formula & space group & functional & result \\
\hline
monoclinic Al₄N₃P & #8 & PBEsol & unit-cell volume (16 atoms) 201.5 Å³ \\
hexagonal TaMo₅N₆ (tantalum molybdenum nitride) & #187 & vdW-DF-cx & volume of the unit cell 122.2 Å³; number of formula units Z 1 \\
rock salt TiC & #225 & PBEsol & cell volume 79.21 Å³; number of formula units Z 4 \\
Mn2Zr2CSi2 & I4/mmm & PET-OMat-S (machine-learned potential) & unit cell volume (14 atoms) 196.5 Å³ \\
trigonal BaMg₂IrH₈ (barium magnesium iridium hydride) & #164 & r²SCAN+rVV10 & cell volume 132.7 Å³; number of formula units Z 1 \\
rhombohedral Ta₂WN₃ (tantalum tungsten nitride) & #155 & LDA & cell volume (hexagonal axes) 184.2 Å³; number of atoms in the cell 18; volume per atom 10.23 Å³ \\
rock salt TiN & #225 & r²SCAN & unit-cell volume 76.19 Å³; number of formula units Z 4 \\
Ba3PbO4 & C2/m & r²SCAN & volume of the conventional unit cell 665.9 Å³; number of formula units Z 4 \\